Computed values

[DFT-PBEsol] TiTaSi4 (space group Amm2): unit-cell volume (Z = 2) = 171.1 Å³
[r2SCAN+rVV10] IrScSe3 (space group Pna21, no. 33): unit-cell volume = 397.0 Å³, number of atoms in the cell = 20
[MEAM (force field)] C14 Laves phase NbFe2 (space group P63/mmc): unit-cell volume = 163.8 Å³, number of formula units Z = 4
[DFT-r2SCAN] Al2Ga3N2P3 (space group I-4m2, no. 119): unit-cell volume (Z = 2) = 320.8 Å³
[DFT-HSE06] GaSrN (space group P4/nmm, no. 129): unit-cell volume = 112.4 Å³, number of formula units Z = 2
[DFT-r2SCAN] PbRhTb (space group P-62m, no. 189): unit-cell volume = 196.6 Å³, number of atoms in the cell = 9
[PET-MAD-S 1.6 (machine-learned potential)] ordered Ti0.25Hf0.25Zr0.5 (space group Cmmm, no. 65): unit-cell volume (8 atoms) = 175.0 Å³
[DFT-r2SCAN] Li2SrCaAs2 (space group P-3m1): unit-cell volume = 132.3 Å³, number of atoms in the cell = 6, volume per atom = 22.06 Å³
[DFT-PBEsol] Rb2SiH6 (space group Fm-3m, no. 225): unit-cell volume (36 atoms) = 507.7 Å³
[DFT-r2SCAN] BaMn2N2 (space group Immm): unit-cell volume = 161.9 Å³, number of formula units Z = 2
[DFT-PBEsol] Pb2STe (space group R3m, no. 160): unit-cell volume (hexagonal axes) = 363.0 Å³, number of formula units Z = 3
[r2SCAN+D3(BJ)] Te2AsPS (space group C2/m, no. 12): unit-cell volume (20 atoms) = 488.3 Å³
[DFT-PBE] Mg6As2BiSb (space group Fmm2, no. 42): unit-cell volume (Z = 4) = 1097 Å³
[DFT-r2SCAN] cubic CdS (space group F-43m, no. 216): unit-cell volume = 203.1 Å³, number of formula units Z = 4
[DFT-HSE06] Sn2Ag (space group C2/m, no. 12): unit-cell volume (Z = 4) = 285.8 Å³
[DFT-PBEsol] RbCsTe2 (space group Pmc21, no. 26): unit-cell volume = 323.9 Å³, number of formula units Z = 2
[DFT-PBEsol] MnNi6In (space group P4/mmm): unit-cell volume = 92.88 Å³, number of atoms in the cell = 8
[r2SCAN+rVV10] SnS2 (space group Fd-3m, no. 227): unit-cell volume (Z = 16) = 1114 Å³, volume per atom = 23.21 Å³
[DFT-r2SCAN] Mg5CuHg3 (space group P63/mcm): unit-cell volume (18 atoms) = 352.6 Å³, volume per atom = 19.59 Å³
[r2SCAN+rVV10] Yb2O3 (space group R-3c): unit-cell volume (hexagonal axes) = 408.6 Å³, number of atoms in the cell = 30, volume per atom = 13.62 Å³
[DFT-PBEsol] Ga3HgAgBa (space group P63/mmc, no. 194): unit-cell volume (Z = 2) = 262.8 Å³
[r2SCAN+D4] BiAsO3 (space group Pc, no. 7): unit-cell volume = 309.2 Å³, number of formula units Z = 4, volume per atom = 15.46 Å³
[DFT-r2SCAN] Al2Mn3B4 (space group Immm, no. 71): unit-cell volume = 172.8 Å³, number of formula units Z = 2
[DFT (LDA)] TiHf3CN3 (space group P4/mmm, no. 123): unit-cell volume (Z = 1) = 87.02 Å³